Task: estimate the r2SCAN result for Ca1 N2 Zr1 in R$\bar{3}$m, #166.
Answer: unit cell volume (hexagonal axes, Z = 3) 159.2 Å³

Task: estimate the r2SCAN result for In2 La3 Mg7 in R$\bar{3}$m, #166.
Answer: unit cell volume (hexagonal axes) 978.1 Å³, number of formula units Z 3 and volume per atom 27.17 Å³

Task: estimate the r2SCAN+U+rVV10 result for Mn1 O2 Rb1 in P2$_{1}$/c, #14.
Answer: unit cell volume (8 atoms) 108.9 Å³ and volume per atom 13.61 Å³

Q: What does r2SCAN give for MgCuIn in P-62m?
A: The unit cell volume is 162.8 Å³, the number of atoms in the cell is 9 and the volume per atom is 18.09 Å³.

Q: What does r2SCAN give for C2 Ga1 Hf4 in P6$_{3}$/mmc, #194?
A: The unit cell volume (Z = 2) is 227.4 Å³.

Q: What does r2SCAN give for HfTa2Sn3 in Fmmm?
A: The unit cell volume (192 atoms) is 4034 Å³ and the volume per atom is 21.01 Å³.

Q: What does PBE give for Au1 In1 S2 in C2/m, #12?
A: The unit cell volume is 168.1 Å³, the number of formula units Z is 2 and the volume per atom is 21.01 Å³.

Q: What does r2SCAN+rVV10 give for Cl1 Gd1 O5 Te2 in Cmcm, #63?
A: The unit cell volume (Z = 4) is 670.7 Å³.